First-principles data

Sc₆Ir₅Al (space group #71); r2SCAN; width of the hyperbolic frequency range: 0.00 eV; mean ε2 over 800–2500 nm (interband only, no Drude term): 70
MgSn₂Bi (space group #11); r2SCAN+rVV10; width of the hyperbolic frequency range: 0.00 eV; mean ε2 over 800–2500 nm (interband only, no Drude term): 57
Ni₃Pt₄B₂ (space group #12); r2SCAN; width of the hyperbolic frequency range: 0.00 eV; mean ε2 over 800–2500 nm (interband only, no Drude term): 54
Ba2Mg4ZnIn3 (space group P-4m2); r2SCAN; width of the hyperbolic frequency range: 0.00 eV; mean ε2 over 800–2500 nm (interband only, no Drude term): 29